| Compound | Space group | Functional | Result |
|---|---|---|---|
| LaGaTe2 | P21/m | DFT-r2SCAN | volume of the unit cell (Z = 2) 239.4 Å³; volume per atom 29.92 Å³ |
| YHSe | P-6m2 | DFT-HSE06 | cell volume (3 atoms) 49.53 Å³ |
| CsNaMg2As2 | P4mm | DFT (LDA) | conventional cell volume 162.3 Å³; number of formula units Z 1 |
| Sc3BeZn2Al3 | C2/m | DFT-r2SCAN | unit-cell volume (Z = 4) 600.5 Å³ |